DFT results

crystal; symmetry; theory; result
MgSnGe2N4; Cm; DFT (r2SCAN); "volume of the conventional unit cell 215.0 Å³; number of atoms in the cell 16"
Cu2ClBr; Pmc2_1, #26; DFT (PBEsol); "conventional cell volume 161.0 Å³; number of atoms in the cell 8"
fcc Ag; -; DFT (PBEsol); unit-cell volume (4 atoms) 66.56 Å³
Li2Er8H8S9; R-3m, #166; DFT (r2SCAN); "unit-cell volume (hexagonal axes) 1176 Å³; number of formula units Z 3"
In2Ga; P-62m, #189; rSCAN; "unit cell volume 214.4 Å³; number of formula units Z 3"
spinel CdIn2S4; -; DFT (r2SCAN); "conventional cell volume 1302 Å³; number of atoms in the cell 56; volume per atom 23.25 Å³"
BaMn2O3; Immm, #71; DFT (r2SCAN); "unit cell volume 167.5 Å³; number of formula units Z 2"
TaTi5In2; I4/mmm; DFT (r2SCAN); "volume of the conventional unit cell (Z = 2) 291.1 Å³; volume per atom 18.19 Å³"
NaLiH2S2; C2, #5; DFT (LDA); "unit cell volume 197.9 Å³; number of formula units Z 2"
Sc2Se2S; R-3m, #166; r²SCAN+rVV10; volume of the conventional unit cell (hexagonal axes, Z = 3) 343.6 Å³
Li2PtO2; Immm, #71; hybrid DFT (HSE06); conventional cell volume (10 atoms) 104.0 Å³
Cd3ZnSTeSe2; Amm2, #38; BEEF-vdW; "unit-cell volume 471.3 Å³; number of formula units Z 2"